r2SCAN+rVV10 run on Fm-3m TaC(100)/P6/mmm ZrB2(10-11), lattice match 3 finished: work of separation = 2.77 J m⁻², minimum interfacial distance = 1.60 Å, ΔΦ (TaC relative to ZrB2) = -0.486 eV
r²SCAN run on SnMgK2Se4 in I-4 finished: density = 3.505 g/cc, avg. NN distance rNN = 2.738 Å, a-axis length = 7.560 Å, c-axis lattice parameter = 8.906 Å, average distance from the K site to its 4 nearest neighbors = 3.325 Å
r2SCAN+rVV10 with HSE06 band edges run on Fd-3m La2Zr2O7(110)/P-43m Cu3TaS4(110) heterointerface finished: ΔEv (La2Zr2O7 relative to Cu3TaS4) = -1.86 eV, ΔEc (La2Zr2O7 relative to Cu3TaS4) = 0.84 eV
r²SCAN run on Pd8BBi2 in C2/m finished: boron electric field gradient (Vzz) = 0.28 ×10²¹ V/m², electric field gradient asymmetry η at the boron nucleus = 0.09, magnitude of the B quadrupole coupling constant = 0.273 MHz, max. NQR freq. (B) = 0.137 MHz, bismuth electric field gradient (Vzz) = 15.6 ×10²¹ V/m², electric field gradient asymmetry η at the bismuth nucleus = 0.56